orthorhombic CsNiPdF5 [Imma], 300 K; r2SCAN+U; median speed of heat-carrying phonons along the highest-κ direction: 1.3 km/s; median phonon scattering time for heat-carrying modes in the direction of best heat conduction: 0.75 ps
triclinic GaPO3S [P1], 600 K; r2SCAN; median velocity of the phonons responsible for heat conduction: 3.0 km/s
CuZnP2O7 [P-1], at 300 K; r2SCAN; median speed of heat-carrying phonons along the highest-κ direction: 2.2 km/s; median phonon scattering time for heat-carrying modes in the direction of best heat conduction: 7.6 ps
trigonal Cs2Al2Sb2O7 [P-3m1], 600 K; r2SCAN; median group speed of heat-carrying modes in the direction of poorest heat conduction: 1.5 km/s; median relaxation time of heat-carrying phonons along the lowest-κ direction: 4.1 ps
monoclinic Cs3AlGe2O7 [C2/c], 300 K; r2SCAN; median group speed of heat-carrying modes in the direction of poorest heat conduction: 1.1 km/s; median relaxation time of heat-carrying phonons along the lowest-κ direction: 14 ps
β-ZnMoO4, 300 K; r2SCAN; median group speed of heat-carrying modes in the direction of poorest heat conduction: 1.7 km/s; median relaxation time of heat-carrying phonons along the lowest-κ direction: 3.3 ps
triclinic VNICl3 [P-1], 300 K; r2SCAN+U+rVV10; median speed of heat-carrying phonons along the highest-κ direction: 1.4 km/s; median phonon scattering time for heat-carrying modes in the direction of best heat conduction: 7.6 ps
rhombohedral NaInO2 [R-3m], 300 K; r2SCAN; median group speed of heat-carrying modes in the direction of poorest heat conduction: 2.5 km/s; median relaxation time of heat-carrying phonons along the lowest-κ direction: 19 ps